{"compound": "LuRhSn", "space_group": "P-62m", "method": "r²SCAN", "shear modulus [GPa]": 48.4, "tensile modulus [GPa]": 128, "Poisson's ratio": 0.33, "density ρ [g/cm^3]": 11, "hydrostatic bulk modulus [GPa]": 121, "universal anisotropy": 0.70}